Calculated properties

| crystal | space group | method | result |
|---|---|---|---|
| BaInBi | Pnma | r²SCAN+rVV10 | conventional cell volume (Z = 4) 450.4 Å³ |
| cubic Na<sub>3</sub>Ir<sub>4</sub>Sb<sub>4</sub> | I-43m, cubic | GGA-PBE | cell volume V (Z = 2) 517.2 Å³ |
| orthorhombic SrIn<sub>2</sub>Al<sub>2</sub> | Imm2, orthorhombic | GGA-PBE | unit cell volume 258.9 Å³; number of formula units Z 2; volume per atom 25.89 Å³ |
| Cs2AlHF4 | P4/mmm | r²SCAN | cell volume V (Z = 1) 165.7 Å³ |
| Gd2C | R-3m | r²SCAN | unit-cell volume (hexagonal axes) 212.2 Å³; number of atoms in the cell 9 |
| trigonal Ga<sub>3</sub>AlAs<sub>3</sub>Sb | P3m1, trigonal | GGA-PBEsol | unit cell volume 194.3 Å³; number of formula units Z 1 |
| tetragonal CuAlSn<sub>2</sub>P<sub>4</sub> | I-4, tetragonal | GGA-PBEsol | volume of the conventional unit cell 349.5 Å³; number of atoms in the cell 16; volume per atom 21.84 Å³ |
| orthorhombic Zr<sub>6</sub>AlS<sub>2</sub> | Pnnm, orthorhombic | r²SCAN | volume of the conventional unit cell 708.8 Å³; number of atoms in the cell 36 |